Calculated properties

Formula; Symmetry; Case; Theory; Result
InCu₄Ca; F4̄3m, cubic; +1.5% uniaxial strain along [001], other dimensions held; DFT-PBEsol; min. optical phonon freq. at Γ (imag. as negative) 101.2 cm⁻¹
SnAu₃La₂Ge₄; P4̄m2, tetragonal; Mössbauer signal from 119Sn nuclei; DFT-r2SCAN; "Sn Mössbauer isomer shift with respect to CaSnO₃ or SnO₂ 2.34 mm/s; tin quadrupole splitting Δ 1.44 mm/s; Vzz(Sn) -17.4 ×10²¹ V/m²; Sn quadrupolar asymmetry parameter ηQ 0.00"